Simulation summary

Zn3CuHf2 (Fmmm) was studied in r2SCAN, where its ⟨V_Bader⟩(Hf) equals 15.2 Å3, its ⟨V_Bader⟩(Cu) equals 16.5 Å3 and its ⟨V_Bader⟩(Zn) equals 16.6 Å3.

Cu2Pd4Mg2B (I4/mmm) was studied in r2SCAN, where its DOS at E_F equals 0.32 per eV per atom.

a Ga6Mg5O14(110) slab (Cmc21) (slab: large) was studied in the study of adsorption in HSE06+D4 (starting from r²SCAN's structures), where its OH adsorption energy (HSE06+D4) equals 0.00 eV.

Within r2SCAN, Zn4Au2Ag3 (C2/m) is found to have an absorptive part of the interband relative permittivity at 3 eV of 9.4 and an absorptive part of the interband relative permittivity at 5 eV of 3.6.

YSr2AsO6 (Fm-3m) was studied in r2SCAN, where its elastic stiffness C11 equals 312 GPa, its elastic stiffness C12 equals 82.6 GPa and its elastic stiffness C44 equals 69.0 GPa.

AgDyFr2Cl6 (Fm-3m) was studied in r²SCAN+rVV10, where its minimum Dy–Cl interatomic distance equals 2.62 angstrom, its minimum Ag–Cl interatomic distance equals 2.71 angstrom and its minimum Fr–Cl interatomic distance equals 3.77 angstrom.

a Cs4SiTe4(210) slab (P-43m) was studied in r²SCAN+rVV10, where its surface formation energy equals 0.15 J/m2.

Within r²SCAN+rVV10 shifted to the HSE06 gap, C15H10BrFO (P-1) is found to have a direct-transition absorption onset at α = 10 × 10⁴ cm⁻¹ of 3.21 eV, a direct-transition absorption coefficient α(589 nm) of 0.00 per μm and a η_max of an ideal 0.5 μm thick solar cell (direct transitions only) of 3.6 %.

IrFe7 (Im-3m) was studied in r2SCAN, where its Fermi-level density of states g(E_F) in the presence of SOC equals 0.68 per eV per atom and its E_coh (SOC) equals 4.92 eV per atom.

Within HSE06 + spin-orbit coupling, wurtzite CdTe (P63mc) is found to have an intrinsic a-axis thermopower at 900 K of -514 μV K⁻¹ and a Seebeck tensor component S_cc at 900 K without doping of -562 μV K⁻¹.

Within r2SCAN, Sn2GaRh4Y (R-3m) is found to have a ⟨V_Bader⟩(Y) of 14.2 Å3, a ⟨V_Bader⟩(Rh) of 18.9 Å3, a ⟨V_Bader⟩(Ga) of 11.5 Å3 and a ⟨V_Bader⟩(Sn) of 17.6 Å3.

Zn3HgSe4 (Pmn21) was studied in HSE06 + spin-orbit coupling, where its a-axis electrical conductivity per relaxation time σ/τ of the undoped material at 900 K equals 0.00020 ×10¹⁸ per Ω m s, its b-axis electrical conductivity per relaxation time σ/τ of the undoped material at 900 K equals 0.00019 ×10¹⁸ per Ω m s and its intrinsic σ/τ along c at 900 K equals 0.00022 ×10¹⁸ per Ω m s.